DFT results

| Compound | Symmetry | System | Theory | Remark | Result |
|---|---|---|---|---|---|
| Mn3AgAl4 | Pmmm, #47 | - | MS-B86bl | doubtful: it includes the strain energy of another functional's geometry | formation energy -0.2 eV per atom |
| beta-La2WO6 | P212121 | - | r2SCAN | - | shear modulus 46.9 GPa; Young's modulus 126 GPa; Poisson ratio 0.34; density 7.40 g/cm³; hydrostatic bulk modulus 128 GPa; universal anisotropy index 0.21 |
| Al0.4375Ga0.5625As/Al0.5625Ga0.4375As on GaAs(001) | - | - | HSE06 + SOC | - | electron barrier from the first layer into the second -0.035 eV; hole barrier from the first layer into the second 0.076 eV; calculated first layer's gap 1.916 eV; calculated second layer's gap 1.956 eV |
| V4Cr5Al | P4/mmm, #123 | - | r2SCAN | - | nearest neighbours (V–Cr) 2.54 Å; nearest neighbours (Cr–Al) 2.64 Å |
| TiNbMo4 | F-43m | - | SCAN | - | density of states within about 0.2 eV of the Fermi level 0.691 states/eV per atom |
| Sr5As2P6 | C2/m, #12 | - | HSE06 + SOC | - | undoped Seebeck coefficient (900 K) -429 μV/K |
| BaPt2GeSb | P21/m | - | r2SCAN | - | colour CIELAB (L*) 76; colour CIELAB (a*) 3; colour CIELAB (b*) 16; colour CIELAB (C*) 16 |
| Hf2ON2 | I4/mmm | interstitial O, in the growth that favours it most | r²SCAN with HSE06 band edges | further charges may be stable | formation energy with Fermi level at valence band top (charge -1) 5.65 eV; formation energy with Fermi level at valence band top (charge -2) 7.21 eV |